Simulation summary

Y3Sc (space group P63/mmc); r²SCAN; 4d orbital population per Y atom (occupied states) 2.1; occupied Y 4d band centre relative to EF -1.03 eV; 3d orbital population per Sc atom (occupied states) 1.6; occupied Sc 3d band centre relative to EF -0.85 eV